DFT results

Within r2SCAN+rVV10, F-43m InSb(111)A with a Pnma BaCO₃(100) overlayer is found to have an ideal work of separation (W_sep) of 0.46 J/m² and a minimum distance across the interface d_min of 2.29 Å.

Cmce LaOS(201) with a Pm-3m LaMg(100) overlayer was studied in r2SCAN+rVV10 (remark: this method failed a lab check: work of separation), where its ideal work of separation (W_sep) equals 2.55 J/m².

Fm-3m Li₃Sb(111) with a C2/m Ni₃Sn₄(20-1) overlayer was studied in r2SCAN+rVV10 (remark: this method failed a lab check: work of separation), where its ideal work of separation (W_sep) equals 1.07 J/m².

P2₁/m ZrS₃(001) with a P6₃mc ZnO(11-20) overlayer was studied in r2SCAN+rVV10, where its ideal work of separation (W_sep) equals 0.388 J/m², its minimum distance across the interface d_min equals 2.68 Å and its interface dipole equals 0.790 eV.

Within r2SCAN+rVV10, Pm-3m SrTiO₃(100) with a P6₃/mmc CuAlO₂(10-10) overlayer is found to have an ideal work of separation (W_sep) of 0.91 J/m², a minimum distance across the interface d_min of 1.95 Å and an interface dipole of 0.67 eV.

Within r2SCAN+rVV10, Fd-3m LaRh₂(111) with an I4/mmm In(110) overlayer, coincidence cell 4 is found to have an ideal work of separation (W_sep) of 2.72 J/m², a minimum distance across the interface d_min of 2.64 Å and a contact potential difference Φ(In) − Φ(LaRh₂) of 0.978 eV.

Fm-3m Th(100) with an Im-3m Ra(100) overlayer was studied in r2SCAN+rVV10, where its ideal work of separation (W_sep) equals 0.84 J/m², its minimum distance across the interface d_min equals 3.58 Å and its contact potential difference Φ(Ra) − Φ(Th) equals -1.21 eV.

Within r2SCAN+rVV10, P-4m2 CdZnTe₂(112) [zincblende (110)] with a F-43m SiC(110) overlayer is found to have an ideal work of separation (W_sep) of 1.19 J/m², a minimum distance across the interface d_min of 2.04 Å and an interface dipole of 0.45 eV.

Pnma SrZrO₃(101) with an I-4 Cu₂ZnGeTe₄(001) overlayer was studied in r2SCAN+rVV10, where its ideal work of separation (W_sep) equals 1.02 J/m², its minimum distance across the interface d_min equals 1.85 Å and its interface dipole equals 1.15 eV.

Within r2SCAN+rVV10, I-42m Cu2ZnSiTe4(001) on I4mm Pb2ZrTiO6(110) [perovskite (100)] is found to have an ideal work of separation (W_sep) of 0.92 J/m², a minimum distance across the interface d_min of 1.92 Å and an interface dipole of 0.24 eV.

Cmc2₁ Zn₂PN₃(100) with a Fd-3m YPt₂(110) overlayer was studied in r2SCAN+rVV10 (remark: this method failed a lab check: work of separation), where its ideal work of separation (W_sep) equals 2.25 J/m².

Within r2SCAN+rVV10, Pm-3m NbO(100) on Fm-3m TiN(100) is found to have an ideal work of separation (W_sep) of 4.21 J/m², a minimum distance across the interface d_min of 2.15 Å and a contact potential difference Φ(NbO) − Φ(TiN) of 0.589 eV.

P2₁3 RuSi(100) with a R-3m PtCoO₂(0001) overlayer was studied in r2SCAN+rVV10 (remark: this method failed a lab check: work of separation), where its ideal work of separation (W_sep) equals 5.25 J/m².

Within r2SCAN+rVV10, Ir(111) on LaGaO₃(120) (orthorhombic perovskite type) (remark: this method failed a lab check: a work of adhesion's change between two substrates) is found to have a separation work of 1.51 J/m², an effective work of adhesion min(W_sep, 2γ_metal) of 1.51 J/m² and a contact angle θ of 119 degrees.

CuAu(101) on MoN-ended MoN(11−20) (δ-MoN structure) was studied in r2SCAN+rVV10, where its separation work equals 2.78 J/m², its effective work of adhesion min(W_sep, 2γ_metal) equals 2.78 J/m², its contact angle θ equals 12 degrees and its equilibrium interface separation deq equals 2.07 Å.

Within r2SCAN+rVV10, P6/mmm YSi2(10-11) on Cmc21 Zn2PN3(100) (remark: this method failed a lab check: work of separation) is found to have an ideal work of separation (W_sep) of 1.48 J/m².

F-43m LiAlGe(110) with a Pm-3m TmIn₃(100) overlayer was studied in r2SCAN+rVV10 (remark: this method failed a lab check: work of separation), where its ideal work of separation (W_sep) equals 1.34 J/m².

Within r2SCAN+rVV10, C2/c BiO₂(111) with a P6₃/mmc BaAgP(0001) overlayer is found to have an ideal work of separation (W_sep) of 1.77 J/m², a minimum distance across the interface d_min of 2.50 Å and an interface dipole of -4.91 eV.

Pm-3m TmIn3(111) on P63mc AlN(0001)A, fit 2 was studied in r2SCAN+rVV10 (remark: this method failed a lab check: work of separation), where its ideal work of separation (W_sep) equals 3.32 J/m².

Ir(001) on MoN(10−10) (δ-MoN structure) was studied in r2SCAN+rVV10 (remark: this method failed its lab check), where its separation work equals 3.97 J/m², its effective work of adhesion min(W_sep, 2γ_metal) equals 3.97 J/m² and its contact angle θ equals 83 degrees.

Within r2SCAN+rVV10, Co(0001) on Ti-terminated Ti₂SC(0001) (211 MAX type) is found to have a separation work of 4.61 J/m², an effective work of adhesion min(W_sep, 2γ_metal) of 4.61 J/m², a contact angle θ of 36.1 degrees and an equilibrium interface separation deq of 2.23 Å.

Within r2SCAN+rVV10, I4mm BaSrTi₂O₆(100) [perovskite (110)] with a Fm-3m K₂SiF₆(110) overlayer is found to have an ideal work of separation (W_sep) of 0.385 J/m², a minimum distance across the interface d_min of 2.78 Å and an interface dipole of 0.0868 eV.

Within r2SCAN+rVV10, R-3m PtCoO2(0001) on Cmcm ZrSi2(021) is found to have an ideal work of separation (W_sep) of 5.83 J/m², a minimum distance across the interface d_min of 2.19 Å and a contact potential difference Φ(PtCoO₂) − Φ(ZrSi₂) of 0.44 eV.

Within r2SCAN+rVV10, F-43m ZnSe(110) with a P6₃/mmc Cr₂AlC(10-10) overlayer (remark: this method failed a lab check: work of separation) is found to have an ideal work of separation (W_sep) of 0.89 J/m².